DFT results

Compound, Symmetry, System, Method, Result
Sr8Ir4Fe3Co, R3m, at the lattice parameters of Sr8Ir4CoPt3, PBEsol+DMFT, theoretical band gap 0.00 eV
AgPbBiCl6, P-31c, -, r2SCAN+rVV10, nearest neighbours (Bi–Cl) 2.72 Å; nearest neighbours (Ag–Cl) 2.73 Å; nearest neighbours (Pb–Cl) 2.89 Å
Ba2ScAlTe5, Cmc2_1, -, r2SCAN + SOC, valence spin splitting 0.00 meV; conduction spin splitting 0.00 meV; conduction spin splitting coefficient α 0.05 eV Å
Ba3InSe4Br, I4/mcm, "point defect In_Ba, Wyck. 8h, x/a = 0.15, y/b = 0.65, z/c = 0", HSE06, transition level above valence band (+1/-1) 1.05 eV; transition level below conduction band (+1/-1) 2.10 eV
Cu3Sc2AlO6, C2/m, -, r2SCAN-L, mean electron effective mass 1.09 electron masses
NaCa3RuO6, R-3c, -, r2SCAN, field gradient Vzz (Na) -1.43 ×10²¹ V/m²; field gradient's asymmetry (Na) 0.00; quadrupole coupling size (Na) 3.60 MHz; highest NQR line (Na) 1.80 MHz; field gradient Vzz (Ca) -2.36 ×10²¹ V/m²; field gradient's asymmetry (Ca) 0.42
CaScHf2N4, Imma, -, r2SCAN, states at the Fermi level per eV per atom of its element (Ca 3d) 0.11; states at the Fermi level per eV per atom of its element (Sc 3d) 0.34; states at the Fermi level per eV per atom of its element (Hf 5d) 0.24; states at the Fermi level per eV per atom of its element (N 2p) 0.051
LaCuHf2N4, Cmcm, -, r2SCAN, mean on site force constant (La) 189 N/m; mean on site force constant (Cu) 171 N/m; mean on site force constant (Hf) 245 N/m; mean on site force constant (N) 197 N/m